Calculated properties

Calculations on a PtCoO2(01-12)/tetragonal BaTiO3(110) junction with r2SCAN+rVV10 (remark: this method failed a lab check: work of separation) yield a work of separation of 0.91 J/m².
With r2SCAN+rVV10, we obtain for a Ta2N(10-10)/InGaZnO4(11-20) junction (remark: this method failed a lab check: work of separation) a work of separation of 2.97 J/m².